Computed values

[r2SCAN with HSE06 band edges] Sr2LaGaO5 (Fmmm), V on Ga's site: ZPL energy for electron capture by the +2 charge state = 2.56 eV, relaxation energy for electron capture in charge state +2 = 1.14 eV, average phonon energy for electron capture in charge state +2 = 81 meV, Huang–Rhys factor (lower bound) for electron capture in the +2 charge state = 14.0, classical NMP barrier (e⁻ capture, initial charge state +2) = 0.45 eV, emission peak energy for radiative electron capture in charge state +2 = 1.42 eV
[r2SCAN with HSE06 band edges] GeO₈Zr₃ (I4̄2m), gadolinium-on-zirconium substitution, Wyckoff site 2a, x = 0, y = 0, z = 0: ZPL energy for electron capture by the 0 charge state = 5.06 eV, relaxation energy for electron capture in charge state 0 = 1.36 eV, average phonon energy for electron capture in charge state 0 = 53 meV, Huang–Rhys factor (lower bound) for electron capture in the 0 charge state = 25.6, classical NMP barrier (e⁻ capture, initial charge state 0) = 2.51 eV, emission peak energy for radiative electron capture in charge state 0 = 3.70 eV